Simulation summary

Crystal, Symmetry, Method, net magnetic moment μ [μB per atom]
BaPdAl, Pbcm, DFT-r2SCAN, 0.00